chalcopyrite CdGeP2 (I-42d) by r2SCAN => unit cell volume 359.3 Å³, number of formula units Z 4
C₃H₂₀Cl₂N₂O₅Pt (P-1) by r2SCAN+D3(BJ) => unit cell volume 585.4 Å³, number of atoms in the cell 66, volume per atom 8.870 Å³
Hf2PtTe6 (P-3m1) by HSE06+D3(BJ) => unit cell volume (9 atoms) 239.6 Å³, volume per atom 26.63 Å³
Ga4N3As (Pmm2) by GFN1-xTB (tight binding) => unit cell volume 121.7 Å³, number of atoms in the cell 8
MgTiO(BO3) (P21/c) by r2SCAN+U => unit cell volume 277.5 Å³, number of atoms in the cell 28
L12 Pt₃Ti (Pm-3m) by MEAM (force field) => unit cell volume 61.34 Å³, number of formula units Z 1
Al₂GaIn₃P₆ (C222) by SevenNet-l3i5 (machine-learned potential) => unit cell volume 565.7 Å³, number of formula units Z 2
BaNa₂Ge₄ (P1) by r2SCAN => unit cell volume (Z = 1) 207.0 Å³, volume per atom 29.57 Å³
As₄Se₅ (P2₁/m) by rVV10 => unit cell volume (18 atoms) 508.1 Å³
SnSi₂CGe₂ (P3m1) by PET-OMat-S (machine-learned potential) => unit cell volume 119.8 Å³, number of formula units Z 1
Zr₆C₂B (P-31m) by HSE06 => unit cell volume 160.2 Å³, number of atoms in the cell 9, volume per atom 17.80 Å³
Pt8Cu3Ag (P-4m2) by EAM (force field) => unit cell volume 179.3 Å³, number of formula units Z 1, volume per atom 14.94 Å³
Ca₂Rb₄CsAs₃ (I4/mmm) by PBE => unit cell volume 758.1 Å³, number of formula units Z 2
CuTiB (Cmcm) by N12 => unit cell volume (Z = 4) 128.8 Å³
2H-VS2 (P63/mmc) by rev-vdW-DF2 => unit cell volume (Z = 2) 102.2 Å³
Cu₃Zn₂Ca (Cmmm) by PBEsol => unit cell volume (12 atoms) 184.7 Å³, volume per atom 15.40 Å³